When Rh6NiPt (Cmmm) is calculated with DFT-PBEsol (remark: doubtful: it relaxed to a cell whose proportions differ from the given one's by over 8%; another spin order may be lower), the magnetic moment per formula unit is 0.80 μB.

When BaBeF4 (Pnma) is calculated with DFT-r2SCAN, the magnetic moment per formula unit is 0.00 μB.